[GGA-PBE] Ca₃Cd₂ [P4/mbm, tetragonal]: cell volume V (Z = 2) = 322.2 Å³, volume per atom = 32.22 Å³
[r²SCAN] K2W3O10 [I4/mmm]: cell volume = 381.6 Å³, number of atoms in the cell = 30, volume per atom = 12.72 Å³
[r²SCAN+rVV10] PdHg2 [P4/mmm]: cell volume V = 65.22 Å³, number of formula units Z = 1
[PET-MAD-S 1.6 (machine-learned potential)] K₂LiAs [Cmcm, orthorhombic]: unit-cell volume (Z = 4) = 484.5 Å³
[r²SCAN] Hf₄CN₃ [R-3m, rhombohedral]: conventional cell volume (hexagonal axes) = 283.4 Å³, number of atoms in the cell = 24, volume per atom = 11.81 Å³
[r²SCAN] BaNdMn2O5 [P4/mmm]: volume of the conventional unit cell = 120.1 Å³, number of atoms in the cell = 9
[r²SCAN+U+rVV10] LiMnSi₂O₆ [C2/c, monoclinic]: conventional cell volume = 408.8 Å³, number of atoms in the cell = 40, volume per atom = 10.22 Å³
[r²SCAN] Mg₃Ti₄Co₄Cu₃Sb₇ [R3, rhombohedral]: cell volume V (hexagonal axes, 63 atoms) = 1123 Å³
[r²SCAN] ordered Ga₀.₂₅In₀.₇₅P₀.₂₅As₀.₇₅ [Pmm2, orthorhombic]: unit cell volume = 209.9 Å³, number of atoms in the cell = 8, volume per atom = 26.24 Å³
[PET-OMAD-S (machine-learned potential)] MoRu₂Si [P4/mmm, tetragonal]: unit cell volume (4 atoms) = 53.06 Å³
[PET-MAD-S 1.6 (machine-learned potential)] ZrTi₂Pd₃Zn₆ [Imm2, orthorhombic]: conventional cell volume (Z = 2) = 360.0 Å³, volume per atom = 15.00 Å³
[HSE] BeZnTe₂ [I-42d, tetragonal]: unit cell volume = 406.9 Å³, number of formula units Z = 4
[r²SCAN] Zn₇Be₈NiS₁₆ [P1, triclinic]: volume of the conventional unit cell (Z = 1) = 540.5 Å³
[GGA-PBEsol] ordered Nb₃Al₀.₅In₀.₅ [Pm-3, cubic]: unit-cell volume (8 atoms) = 140.4 Å³
[r²SCAN] RbMnF4 [C2/c]: conventional cell volume (24 atoms) = 366.0 Å³, volume per atom = 15.25 Å³
[PET-OMat-S (machine-learned potential)] Hf₂TiSiO₈ [P2, monoclinic]: conventional cell volume = 145.4 Å³, number of atoms in the cell = 12
[HISS] LaCdGa [P6₃/mmc, hexagonal]: cell volume = 154.5 Å³, number of formula units Z = 2
[r²SCAN] LiAlSiO₄ [Imma, orthorhombic]: volume of the conventional unit cell (28 atoms) = 233.2 Å³
[TM] LaMnGa [P4/nmm, tetragonal] (remark: not the ground state; doubtful): conventional cell volume = 132.2 Å³, number of formula units Z = 2, volume per atom = 22.03 Å³
[vdW-DF2] strontium [Fm-3m, cubic]: volume of the conventional unit cell = 201.1 Å³, number of atoms in the cell = 4, volume per atom = 50.27 Å³
[r²SCAN] AlB3As4 [R3m]: unit-cell volume (hexagonal axes) = 380.5 Å³, number of formula units Z = 3
[GGA-PBEsol] RuW₂MoC₄ [Pmm2, orthorhombic]: cell volume (Z = 1) = 80.53 Å³, volume per atom = 10.07 Å³
[r²SCAN] Nb₂PtAl₃ [R-3m, rhombohedral]: cell volume (hexagonal axes) = 281.7 Å³, number of formula units Z = 3
[r²SCAN+rVV10] LiHgGaF6 [P-31c]: unit cell volume = 217.3 Å³, number of formula units Z = 2